At the r2SCAN+U level, MnFe2O5 (manganese iron oxide) in Pnnm shows a magnetic moment of 3.00 μB/formula unit.